First-principles data

At the DFT-r2SCAN level, Ru1 W8 in No. 139 shows a states at Fermi level with spin-orbit coupling of 0.67 per eV per atom and a cohesive energy with spin-orbit coupling of 7.34 eV/atom. According to DFT-r2SCAN, Te3 Ti2 in No. 12 has a states at Fermi level with spin-orbit coupling of 0.48 per eV per atom.